Calculated properties

r2SCAN+rVV10 run on Cs3Au2I7 in No. 139 finished: colour CIELAB (L*) = 49, colour CIELAB (a*) = 12, colour CIELAB (b*) = 14, colour CIELAB (C*) = 18
HSE06 run on LiBaAs in P-6m2, Mg on Li's site finished: transition level above valence band (+1/0) = 0.99 eV, transition level below conduction band (+1/0) = 0.23 eV